PBE run on MgHgPbSe3 [P-6] finished: unit cell volume (6 atoms) = 164.6 Å³
r2SCAN run on Mo₂CuAl₂B₂ [Cmmm, no. 65] finished: unit cell volume (Z = 2) = 163.5 Å³
rev-vdW-DF2 run on Sn₂MgO₃ [Pmn2₁, no. 31] finished: unit cell volume = 229.7 Å³, number of atoms in the cell = 12
PBEsol run on Cs4Cu3AgPo4 [I-42m] finished: conventional cell volume (Z = 2) = 812.7 Å³
MACE-MPA-0 (machine-learned potential) run on LaLu₂Ni₄Zn₂ [C2/m, no. 12] finished: volume of the unit cell (18 atoms) = 322.0 Å³, volume per atom = 17.89 Å³
r2SCAN run on SnGeSi [C2/m, no. 12] finished: unit cell volume (Z = 4) = 305.5 Å³
r2SCAN run on KSbS2 [R-3m] finished: unit cell volume (hexagonal axes, Z = 3) = 312.6 Å³, volume per atom = 26.05 Å³
TM run on MnAlTe [F-43m, no. 216] (remark: not the ground state) finished: unit cell volume (12 atoms) = 258.7 Å³
PBEsol run on PdGe₃P₄ [I-42m, no. 121] finished: volume of the conventional unit cell (16 atoms) = 320.3 Å³
PET-MAD-S 1.6 (machine-learned potential) run on Lu₂ScGa₉ [P-3m1, no. 164] finished: volume of the unit cell = 211.6 Å³, number of atoms in the cell = 12, volume per atom = 17.63 Å³
r²SCAN+D3(BJ) run on ScBrI₂ [C2/m, no. 12] finished: unit-cell volume = 562.7 Å³, number of atoms in the cell = 16
r2SCAN run on YAgO₂ [R-3m, no. 166] finished: conventional cell volume (hexagonal axes) = 197.9 Å³, number of formula units Z = 3, volume per atom = 16.49 Å³
PBEsol run on Ba₃SrZn₃Cl₁₄ [P31m, no. 157] finished: conventional cell volume (Z = 1) = 522.1 Å³
r2SCAN run on Ti₄NO [P2/m, no. 10] finished: volume of the conventional unit cell (Z = 1) = 73.26 Å³, volume per atom = 12.21 Å³
PBEsol run on SrHSeBr [P6₃mc, no. 186] finished: unit cell volume = 214.6 Å³, number of atoms in the cell = 8
PBEsol run on Mg3HfRh8 [P3m1] finished: cell volume = 187.2 Å³, number of atoms in the cell = 12
r²SCAN+rVV10 run on MnF₂·2H₂O [Imm2, no. 44] finished: unit cell volume (18 atoms) = 149.2 Å³
PET-MAD-S 1.6 (machine-learned potential) run on Zr₂Mo₃WN₆ [Cm, no. 8] finished: volume of the unit cell = 260.6 Å³, number of formula units Z = 2
B3PW91 run on Cd3ZnSSe3 [Amm2] finished: volume of the unit cell = 427.7 Å³, number of formula units Z = 2
MS2 run on wurtzite CdSe [P63mc] finished: unit cell volume = 114.0 Å³, number of atoms in the cell = 4, volume per atom = 28.51 Å³
r²SCAN+rVV10 run on RuMo₂Te₄ [P1, no. 1] finished: conventional cell volume = 354.3 Å³, number of formula units Z = 2, volume per atom = 25.31 Å³
TPSS run on willemite-II Si3N4 [I-43d] finished: unit cell volume (Z = 4) = 270.4 Å³, volume per atom = 9.656 Å³
LDA run on Sb₄S₃Te₃ [P2/m, no. 10] finished: unit cell volume = 268.5 Å³, number of atoms in the cell = 10
PBE run on CsCl-type ScPt finished: unit cell volume = 36.06 Å³, number of formula units Z = 1
HSE06 run on YBiV2O8 [I-4m2] finished: unit-cell volume = 330.3 Å³, number of atoms in the cell = 24
PBE run on Fe₃O₄ [F-43m, no. 216] finished: unit cell volume = 606.5 Å³, number of formula units Z = 8
BLYP+U run on KHfF₅ [Immm, no. 71] finished: volume of the conventional unit cell (14 atoms) = 300.5 Å³
PBEsol run on L12 TiPt₃ [Pm-3m, no. 221] finished: unit cell volume = 59.24 Å³, number of atoms in the cell = 4, volume per atom = 14.81 Å³
r2SCAN run on LaW2Si2C [P4/mmm] finished: volume of the conventional unit cell = 98.28 Å³, number of formula units Z = 1
PBE run on PbThCl₆ [F222, no. 22] finished: volume of the conventional unit cell (64 atoms) = 3697 Å³
r2SCAN run on Ir₃PtRh₄ [R-3m, no. 166] finished: conventional cell volume (hexagonal axes) = 338.0 Å³, number of formula units Z = 3, volume per atom = 14.08 Å³
AM05 run on CdZnO2 [P4/mmm] finished: conventional cell volume = 46.49 Å³, number of atoms in the cell = 4